Calculated properties

compound	symmetry	case	theory	remark	result
Zr₄GaO₂S	P-6m2	-	PBEsol	-	volume per atom 14.9 Å^3/atom
HfPt₉Zn₂	P4/mmm	-	PBEsol	-	density of states N(E) averaged over approximately EF ± 0.4 eV 0.669 states/eV per atom
MgHgSeS	R3m	-	r2SCAN+rVV10	-	highest phonon frequency ω_max 348 cm-1; highest zone-center longitudinal optical phonon frequency 348 cm-1; phonon band center 169 cm-1; first-moment Debye temperature 324 K; widest gap in the phonon density of states 10 cm-1; zero-point vibrational energy 31.4 meV per atom
YThCo₄B₄	P4/mmm	-	r2SCAN+DMFT at 600 K with a fixed double counting	with mostly assumed scattering	DMFT power factor in the paramagnetic state at 600 K 0.0 μW/(cm K²); electronic thermal conductivity κe in the paramagnetic state at 600 K from DMFT 28.0 W m⁻¹ K⁻¹
Hf₃TaRh₂	P4/mmm	-	r²SCAN	-	shear modulus of elasticity 58.1 GPa; Young's modulus E 157 GPa; Poisson's coefficient ν 0.35; density 14.2 g/cm^3; bulk modulus B 175 GPa; universal elastic anisotropy index 0.66
Sr4NiTaO8	Cmmm	-	r2SCAN+U	-	calculated energy band gap 0.35 eV
RbBSe₃	P2₁/c	point defect S_Se, site 4e at 0.04 0.69 0.86	r2SCAN+rVV10 with HSE06 band edges	further charges may be stable	ε(0/+) − Ev 0.02 eV; donor ionization energy (0/+) 2.48 eV
Ca₃Pd₈Ga	R3m	-	r²SCAN	-	unscreened Drude ħω_p 3.24 eV; minimum unscreened plasma energy over polarizations 2.99 eV; lowest volume plasmon energy Ep 9.28 eV; negative of the ratio of the real to the imaginary part of the permittivity at 633 nm 0.36; absorptance averaged over the solar spectrum in the opaque limit 38 %; luminous transmittance of a 10 nm thick film 27 %
La₂GeO₄(CO₃)	P-1	at 300 K	r²SCAN	-	heat-carrier mean free path (median) 16 nm; median heat-carrier speed 2.4 km s⁻¹; median phonon lifetime (heat-carrying modes) 6.0 ps
LaInSe₂	Amm2	-	r2SCAN+SOC	The undoped crystal's own electrons and holes change the coefficient by 10 μV/K or more up to 10¹⁸ per cm³ at 300 K, up to 10¹⁹ at 600 K and up to 10²⁰ at 900 K, and the second set's often at heavier doping and lower temperature too. Those values hang on the gap, and on giving electrons and holes the same relaxation time. r2SCAN usually makes a gap too narrow. HSE06 gives these bands a gap of 0.32 eV	c-axis electrical conductivity per relaxation time σ/τ of the undoped material at 300 K 0.015 ×10¹⁸ per Ω m s; c-axis electrical conductivity per relaxation time σ/τ of the undoped material at 600 K 0.21 ×10¹⁸ per Ω m s; c-axis electrical conductivity per relaxation time σ/τ of the undoped material at 900 K 0.58 ×10¹⁸ per Ω m s
Sc₃Hf₃NbN₈	R-3m	-	r²SCAN	-	interband contribution to ε2 at 3 eV 7.2; interband contribution to ε2 at 5 eV 4.6
β-MoTe₂ (001)/yttrium fluorosulfide (0001) stack	-	-	r2SCAN+rVV10 with HSE06 band edges	this method failed a lab check: a barrier's change between two metals on one substrate	Schottky barrier Φn 1.33 eV; Schottky barrier Φp 2.20 eV
Zn₂SnSiN₄	Pmn2₁	point defect C_N, site 4b at 0.22 0.82 0.89	r2SCAN with HSE06 band edges	-	zero-phonon transition energy for electron capture by the q = 0 defect 1.29 eV; relaxation energy for electron capture in charge state 0 0.49 eV; avg. phonon energy (e⁻ capture at q = 0) 63 meV; lower limit of the Huang-Rhys parameter for electron capture at q = 0 7.9; classical barrier for electron capture by multiphonon emission at a center of charge 0 0.32 eV; emission maximum assuming radiative electron capture by a center of charge 0 0.80 eV
Pd₃Ag	Pmm2	-	r²SCAN	-	ε1 at 633 nm -8.6; ε2 at 633 nm 17
LaMnSe₃	Pnma	-	r²SCAN	-	formation energy -1.55 eV/atom
K₃ScOs₂O₉	P-3m1	-	HSE06	-	calculated energy band gap 0.00 eV
Y2NiAlO6	P21/c	-	r2SCAN+U	-	volume per atom 10.5 Å^3/atom
ZrMo2Fe9	R-3m	-	r2SCAN+SOC	-	magnetocrystalline anisotropy K -1.00 MJ/m³; magnetic anisotropy energy (MAE) -0.11 meV per magnetic atom; net spin magnetization 1.52 T
YSc(AsO₄)₂	I-4m2	-	r²SCAN	-	root mean square atomic displacement (Y, ∥ c, 298 K) 0.057 angstrom; rms displacement of Y perpendicular to c at 298 K 0.065 angstrom; root mean square atomic displacement (Sc, ∥ c, 298 K) 0.067 angstrom; rms displacement of Sc perpendicular to c at 298 K 0.075 angstrom; root mean square atomic displacement (As, ∥ c, 298 K) 0.052 angstrom; rms displacement of As perpendicular to c at 298 K 0.066 angstrom
melt-quenched amorphous SnO₂–ZnO–Ga₂O₃ (44.2 mol% SnO₂, 39.5 mol% ZnO, 16.3 mol% Ga₂O₃)	-	-	r²SCAN	a learned potential made the glass	εs 13.812
CoPd₂Te₂	C2	-	r²SCAN	-	volume per atom 20.8 Å^3/atom
YTiC₂	P6₃/mmc	-	r²SCAN	-	unscreened plasma frequency 3.76 eV; vF,rms 4.59 ×10⁵ m/s; product of electrical resistivity ρ and carrier mean free path λ 16.4 ×10⁻¹⁶ Ω m²; ħω_p,min 3.34 eV; largest principal plasma frequency 4.49 eV; ρ0λ along the best axis 11.3 ×10⁻¹⁶ Ω m²
Y₃HfRu₄	P4/mmm	-	r²SCAN	-	Y 4d partial density of states at the Fermi level per eV per Y atom 0.39; Hf 5d partial density of states at the Fermi level per eV per Hf atom 0.35; Ru 4d partial density of states at the Fermi level per eV per Ru atom 0.41
CeAuGeH	P4/nmm	-	r²SCAN	-	volume per atom 17.2 Å^3/atom
Fm-3m CaO(100) on Fm-3m BaSe(100), fit 2	-	-	r2SCAN+rVV10 with HSE06 band edges	-	band offset VBM(CaO) − VBM(BaSe) -1.16 eV; band offset CBM(CaO) − CBM(BaSe) 1.48 eV
SrTe₂	I4/mcm	-	HSE06	-	calculated Eg (direct) 2.07 eV; calculated fundamental gap including spin–orbit effects 0.83 eV
Ge₃(BF₄)F₅	P2₁/c	-	r2SCAN+rVV10 shifted to the HSE06 gap	-	absorption threshold for vertical transitions at α = 1 μm⁻¹ 6.40 eV; calculated onset–gap separation (E_onset − E_gap) 0.06 eV; absorption threshold for vertical transitions at α = 10 μm⁻¹ 6.51 eV; α at 589 nm (direct transitions only) 0.00 per μm; ideal PCE at 0.5 μm absorber thickness (direct transitions only) 0.0 %
TlPuVO₆	C2	-	r2SCAN+U	-	avg. Bader vol. (Tl) 31.7 Å3; avg. Bader vol. (Pu) 15.4 Å3; avg. Bader vol. (V) 7.5 Å3; avg. Bader vol. (O) 17.6 Å3
P4/mmm MnAl(201) on P6/mmm Li3N(10-10)	-	-	r2SCAN+rVV10	this method failed a lab check: work of separation	W_sep 1.47 J m-2
CaHfN2	Pmmn	-	GLLB-SC	-	calculated energy band gap 3.45 eV
EuIrP	P2₁3	-	r²SCAN	-	total DOS at the Fermi energy calculated with SOC 1.07 per eV per atom
Sr₂MnPdO₆	R-3m	-	r2SCAN+U	-	density 5.80 g/cm^3